Computed values

Calculations on BiNaFr2H2F4 [I4/mmm, tetragonal] with r2SCAN+D3(BJ) yield a static dielectric constant of 10. Calculations on Li2RbSb [Fm-3m, cubic] with GGA-PBEsol yield a static dielectric constant of 21.